First-principles data

We ran r²SCAN on CaCu2Sn (P6_3/mmc) and found that its second-order elastic constant C11 is 147 GPa, its second-order elastic constant C12 is 66.5 GPa, its second-order elastic constant C13 is 14.5 GPa, its second-order elastic constant C33 is 68.0 GPa and its second-order elastic constant C44 is 20.0 GPa.

When antisite Na on the Sn sublattice in NASICON NaSn2(PO4)3 (R-3c) is calculated with r2SCAN with HSE06 band edges, the zero-phonon line energy E_ZPL for capture of an electron by the defect with charge -2 is 2.03 eV, the Franck–Condon relaxation energy on electron trapping by the -2 charge state is 1.51 eV, the mean phonon energy of the q → q − 1 electron-capture transition with q = -2 is 91 meV, the lower bound on the Huang–Rhys factor S for electron capture in charge state -2 is 16.6 and the classical barrier for electron capture by multiphonon emission at a center of charge -2 is 0.04 eV.

When a native O interstitial in amorphous Al2MgO4 (mean over sites) is calculated with r²SCAN (remark: the same calculation in HSE06 failed its lab check; a learned potential made the glass), the acceptor ionization energy (0/1-) is 0.67 eV, the transition level ε(1-/2-) measured from the VBM is 1.09 eV and the transition level ε(0/2-) measured from the VBM is 0.88 eV.

When a hexagonal SrAg5(10-10)/tetragonal Bi2O2Se(112) stack is calculated with r2SCAN+rVV10 (remark: this method failed a lab check: work of separation), the ideal work of separation (W_sep) is 1.56 J/m².

We ran HSE on Ga2Al2As3Sb (C2) and found that its min. Sb–1NN distance is 2.615 Å and its maximum first-shell Sb–neighbour separation r_max is 2.628 Å.

When Dy2NiMnO6 (P2_1/c) is calculated with r2SCAN+U, the MFP above which phonons contribute half of κL at room temperature from the Boltzmann transport equation with r²SCAN+U is 73.5 nm and the four-phonon contribution to the total scattering rate of heat-carrying phonons at room temperature (BTE, r2SCAN+U) is 5.0 %.

We ran r²SCAN on Y4GaSeS2 (P2/m) and found that its bare plasma frequency ωpl is 3.60 eV, its Fermi velocity vF (rms) is 5.51 ×10⁵ m/s, its figure of merit ρ0λ is 22.5 ×10⁻¹⁶ Ω m², its ħω_p,min is 3.27 eV, its ħω_p (max) is 3.99 eV and its resistivity × MFP along the best axis is 20.8 ×10⁻¹⁶ Ω m².

We ran r²SCAN on ZrCo2Ga5 (I4/mmm) and found that its bulk resistivity times mean free path along the axis where the product is largest is 25.5 ×10⁻¹⁶ Ω m² and its current spin polarization is 19 %.

We ran r²SCAN on Rh2In2Sn (P-3m1) and found that its elastic shear modulus is 55.5 GPa, its Young's modulus E is 146 GPa, its lateral contraction ratio ν is 0.32, its mass per unit volume is 9.62 g/cm³, its bulk modulus (K) is 135 GPa and its universal anisotropy index (5G_V/GR + KV/KR − 6) is 0.04.

When TiNiSi-type TiPtGe is calculated with MS-PBEl (remark: doubtful: it includes the strain energy of another functional's geometry), the heat of formation is -0.91 eV/atom.

When ordered In0.8Al0.2Sb (I-4) is calculated with DD-r2SCANH, the computed VBM–CBM gap is 0.70 eV.

When Rb3Pa3HfSe8 (R-3m) is calculated with r2SCAN+rVV10, the magnetic moment is 0.00 μ_B/atom.

We ran r2SCAN+rVV10 on K3Na(TeO3)2 (P-3) and found that its DOS effective mass of electrons mde is 1.64 mₑ, its hole density-of-states effective mass is 8.14 mₑ, its minimum interband spacing to the next-higher band over near-edge electron states is 1.05 eV, its electron effective mass in the lightest direction is 0.97 mₑ, its electron effective mass in the heaviest direction is 1.33 mₑ and its splitting between the spin-up and spin-down conduction band minima is 0.00 eV.

When K3BiBr6 (P2_1/c) is calculated with r2SCAN+rVV10, the zz component of the Bi electric-field-gradient tensor in its principal axis system is 3.85 ×10²¹ V/m², the η of the EFG at Bi is 0.60, the Bi quadrupolar coupling magnitude is 39.3 MHz and the highest Bi NQR frequency is 6.35 MHz.

When a substitutional Bi dopant paired with a substitutional Bi dopant in diamond cubic silicon is calculated with HSE (remark: shallow levels aren't counted), the highest stable charge state q_max is 2 e and the lowest stable net charge is 0 e.

When LiAgRuCl6 (P-31c) is calculated with r²SCAN, the magnetic moment is 0.00 μ_B/atom.

When InSbS3 (Pnma) is calculated with r2SCAN with spin–orbit coupling, the 900 K thermoelectric power (TEP) without doping is -589 uV/K.

We ran r²SCAN on Nb5W3 (P4/mmm) and found that its average QTAIM atomic volume of Nb is 15.6 Å³ and its average QTAIM atomic volume of W is 19.7 Å³.

When LiInTi2O6 (Pmc2_1) (wavelength: 589) is calculated with HSE06 with independent particles, at 589 nm, the sub-direct-gap refractive index at 589 nm calculated with the HSE06 hybrid functional is 2.20 and the Δn at 589 nm (HSE06 bands, for hν < direct Eg) is 0.050.

When V6IrAu (Pm-3) is calculated with HSE, the DOS near EF (about ±0.2 eV) is 0.854 states/eV per atom, the G_Hill is 114.7 GPa, the E_VRH is 295.8 GPa, the C11 is 455.4 GPa, the C12 is 124.5 GPa and the C44 is 89.36 GPa.

When SrMgAg2Al (I-4m2) is calculated with r²SCAN, the optical absorption per unit volume of a small spherical particle in water between 400 and 700 nm is 30 μm²/μm³ and the optical absorption per unit volume of a small spherical particle in water between 700 and 1350 nm is 2.8 μm²/μm³.

We ran r2SCAN+U on Zn2Ti2O5 (Cm) and found that its V/N is 12.1 Å³ per atom.

We ran r2SCAN+U on U2NpO6 (P-3m1) and found that its E_above_hull is 11 meV atom⁻¹ and its mass per unit volume is 10.99 g/cm³.

We ran r²SCAN on Pd4CuAg (P4/mmm) (remark: metallic, and in good metals electrons carry most of the heat) and found that its B/G is 3.21, its speed of sound (longitudinal) is 4.56 km/s, its shear-wave speed cs is 2.14 km/s, its average sound speed v_avg is 2.41 km/s, its Debye temperature is 292 K and its amorphous limit of the lattice thermal conductivity is 0.82 W/(m·K).